Calculated properties

crystal, symmetry, case, theory, remark, formation energy with the Fermi level at midgap [eV]
BiInTeS2, P21/m, "point defect Mg_In, in the growth that favours it most", r2SCAN+rVV10 with HSE06 band edges, -, 0.62
Cu2CdSiSe3S, Cm, "point defect In_Cd, in the growth that favours it most", r2SCAN with HSE06 band edges, -, 0.53
skippenite (Bi2TeSe2), -, "point defect Te_Bi, in the growth that favours it most", r2SCAN+rVV10 with HSE06 band edges, -, 0.56
As2SeS2, P21/c, "Se on S's site, site 4e at 0.06 0.7 0.6, in the growth that favours it most", r2SCAN+rVV10 with HSE06 band edges, -, -0.02
C6H6N4O3Pb, P-1, "point defect F_O, site 2i at 0.21 0.11 0.02, in equilibrium with the phases into which the crystal would decompose", r2SCAN+rVV10 with HSE06 band edges, -, 1.04
La5O2NS4, C2/m, "point defect Pm_La, site 4i at 0.08 0 0.59, in the growth that favours it most", r2SCAN with HSE06 band edges, -, 0.00
ordered CdSe0.25S0.75, R3m, "point defect Va_Se, in the growth that favours it most", r2SCAN+rVV10 with HSE06 band edges, further charges may be stable, 0.94
Mg2CdO3, P-3m1, "point defect Va_Cd, in the growth that favours it most", r2SCAN with HSE06 band edges, -, 1.57